DFT results

formula & space group & method & result \\
\hline
HfIrCu & Cmcm & DFT-HSE06 & unit cell volume (Z = 4) 194.2 Å³ \\
AgMgBa & P4/nmm & WC & unit cell volume (Z = 2) 177.2 Å³; volume per atom 29.54 Å³ \\
Nb2O3 & R-3 & DFT-PBEsol & cell volume (hexagonal axes, Z = 12) 804.6 Å³; volume per atom 13.41 Å³ \\
LaInOSe2 & P4/nmm & DFT-HSE06 & volume of the conventional unit cell (10 atoms) 229.3 Å³; volume per atom 22.93 Å³ \\
ordered chalcopyrite SnZnP2 & - & DFT-r2SCAN & unit cell volume 361.6 Å³; number of atoms in the cell 16 \\
face-centered cubic Pt & - & DFT-r2SCAN & unit-cell volume (4 atoms) 61.14 Å³; volume per atom 15.29 Å³ \\
Mn3Al2Si3O12 & Ia-3d & revTPSS & unit cell volume (160 atoms) 1578 Å³; volume per atom 9.860 Å³ \\
TaV2WC4 & Pmm2 & SOGGA & volume of the conventional unit cell 77.53 Å³; number of formula units Z 1 \\
PbHfO3 & P4mm & DFT (LDA) & unit-cell volume 68.82 Å³; number of atoms in the cell 5; volume per atom 13.76 Å³ \\
CuBaSe2 & P4/nmm & DFT-PBEsol & volume of the conventional unit cell (8 atoms) 195.2 Å³ \\
Pb2SSe & R-3m & DFT-r2SCAN & volume of the conventional unit cell (hexagonal axes) 336.5 Å³; number of formula units Z 3 \\
Mn2TeO6 & P21212 & r2SCAN+U & volume of the conventional unit cell (18 atoms) 196.4 Å³; volume per atom 10.91 Å³ \\
ScYF6 & P-1 & DFT-r2SCAN & cell volume V 194.1 Å³; number of atoms in the cell 16 \\
Cu3Ta & P4/mmm & TM & cell volume (4 atoms) 53.28 Å³ \\
Hf5N6 & C2/m & DFT-r2SCAN & unit cell volume 272.4 Å³; number of atoms in the cell 22; volume per atom 12.38 Å³ \\
Mg2BaS3 & P-3m1 & PBEsol+D3(BJ) & volume of the unit cell (Z = 1) 125.3 Å³; volume per atom 20.88 Å³ \\
DyBa2SbO6 & Fm-3m & DFT-r2SCAN & cell volume 600.8 Å³; number of formula units Z 4 \\
NbAc2NaO6 & P21/c & DFT-r2SCAN & conventional cell volume (20 atoms) 291.0 Å³ \\
Sn5ZrN8 & R-3m & PET-MAD-S 1.6+D3(BJ) (machine-learned potential) & unit cell volume (hexagonal axes, Z = 3) 551.4 Å³ \\
AlB3Sb2As2 & Pm & DFT-PBEsol & unit cell volume (Z = 2) 292.7 Å³ \\
AlAuBe2Hg2Te6 & C2 & r2SCAN+rVV10 & cell volume V 679.9 Å³; number of formula units Z 2 \\
AlB2-type HfB2 & P6/mmm & B3LYP & unit cell volume (3 atoms) 30.21 Å³ \\
InBPAs & R3m & PET-OMat-S+D3(BJ) (machine-learned potential) & unit cell volume (hexagonal axes, 12 atoms) 231.1 Å³ \\
BiLi3 & Pm-3m & DFT-HSE06 & unit-cell volume (4 atoms) 156.4 Å³ \\
Al2CuAsSe2 & I-4m2 & DFT-r2SCAN & conventional cell volume (12 atoms) 264.4 Å³; volume per atom 22.03 Å³ \\
TiTaSi & P-62m & BLYP & unit-cell volume 147.8 Å³; number of formula units Z 3; volume per atom 16.42 Å³ \\
CrZnF4 & C2/m & r2SCAN+U & unit cell volume 146.6 Å³; number of atoms in the cell 12 \\
CdC2O4 & P21/c & DFT-r2SCAN & unit cell volume (Z = 2) 165.1 Å³ \\
Ge3C & P3m1 & DFT-PBE & unit cell volume (8 atoms) 142.2 Å³; volume per atom 17.77 Å³ \\
cassiterite (SnO2) & - & SCAN & cell volume (6 atoms) 72.31 Å³ \\
rock-salt YN & - & DFT-HSE06 & cell volume V (Z = 4) 116.0 Å³ \\
CaKI3 & P4/mbm & PET-MAD-S 1.6 (machine-learned potential) & conventional cell volume 436.1 Å³; number of atoms in the cell 10 \\